Calculated properties

wurtzite AlSb by PET-MAD-S 1.6 (machine-learned potential) -> unit cell volume 118.2 Å³, number of formula units Z 2
AgCuGeTe4Zn (I-4) by r2SCANh -> volume of the conventional unit cell 460.0 Å³, number of formula units Z 2
Ni2MoO5 (Cc) by r2SCAN+U -> unit cell volume 345.0 Å³, number of formula units Z 4, volume per atom 10.78 Å³
Co-Os-Be compound CoOsBe4 (P321) by DFT-r2SCAN -> unit-cell volume 178.6 Å³, number of formula units Z 3
lanthanum tin silicide LaSn3Si3 (Pmma) by DFT-r2SCAN -> conventional cell volume 353.1 Å³, number of formula units Z 2, volume per atom 25.22 Å³
AlAs3CdGeInSb (P1) by PET-OMat-S (machine-learned potential) -> volume of the unit cell (8 atoms) 223.2 Å³
Mg-Fe-Pd compound MgFePd2 (I4/mmm) by DFT-r2SCAN -> volume of the conventional unit cell (Z = 2) 117.6 Å³
V-Fe-Ir compound V4Fe4Ir5 (I4/m) by SevenNet-l3i5 (machine-learned potential) -> cell volume 338.1 Å³, number of atoms in the cell 26
As4CdIn4Se (R3m) by DFT-r2SCAN -> unit cell volume (hexagonal axes, 30 atoms) 857.7 Å³
thenardite (Na2O4S) by DFT-PBE -> cell volume (Z = 8) 736.3 Å³
calcium tin selenide Ca2SnSe3 (Immm) by r2SCAN+rVV10 -> unit cell volume (Z = 2) 316.8 Å³, volume per atom 26.40 Å³
Er4Cu(C2O4)2(HPO3)4(OH)·7H2O (P1) by DFT-r2SCAN -> cell volume V (Z = 1) 619.2 Å³, volume per atom 10.32 Å³
La-Ir compound LaIr2 (Fd-3m) by DFT-r2SCAN -> volume of the unit cell (Z = 8) 457.0 Å³, volume per atom 19.04 Å³
ordered HgSe0.4Te0.6 (R3m) by DFT-r2SCAN -> unit cell volume (hexagonal axes, 30 atoms) 992.2 Å³
AsB4P2Sb (Pm) by DFT-r2SCAN -> cell volume 217.9 Å³, number of atoms in the cell 16, volume per atom 13.62 Å³
lanthanum lead titanium oxide La2PbTiO6 (R-3) by MACE-MPA-0 (machine-learned potential) -> volume of the conventional unit cell (hexagonal axes, Z = 3) 460.4 Å³, volume per atom 15.35 Å³